DFT results

Q: What does DFT (r2SCAN) give for RbNb3O8 in Pmmn?
A: The mean Bader basin volume (Rb) is 27.5 Å³, the mean Bader basin volume (Nb) is 9.7 Å³ and the mean Bader basin volume (O) is 16.4 Å³.